Simulation summary

| compound | space group | method | absorption of a small sphere in water (400 to 700 nm) [μm²/μm³] | absorption of a small sphere in water (700 to 1350 nm) [μm²/μm³] |
|---|---|---|---|---|
| Rh4PdPt4 | I4/mmm | DFT-r2SCAN | 8.9 | 1.9 |
| RuAl8 | I4/mmm, #139 | DFT-r2SCAN | 9.6 | 2.6 |
| ordered Ta2.5Nb0.5Pt | P-4m2, #115 | DFT-r2SCAN | 9.5 | 3.3 |
| ScNi2Ga | P63/mmc, #194 | DFT-r2SCAN | 20 | 5.6 |
| CaScHfPt2 | I-4m2, #119 | DFT-r2SCAN | 21 | 8.1 |
| La2Pd2Si | C2/c, #15 | DFT-r2SCAN | 17 | 4.6 |
| Cu2HgSnTe2Se2 | Fmm2, #42 | r²SCAN+rVV10 | 10 | 4.8 |
| SrNi3Ga2 | P6/mmm, #191 | DFT-r2SCAN | 25 | 4.2 |
| NiPt2 | I4/mmm | DFT-r2SCAN | 13 | 2.9 |
| CaLaMg2 | P4/mmm, #123 | DFT-r2SCAN | 27 | 6.3 |
| AgGa7Al3 | P3m1 | DFT-r2SCAN | 4.7 | 1.4 |
| HfZr3As2P2 | P3m1 | DFT-r2SCAN | 15 | 5.7 |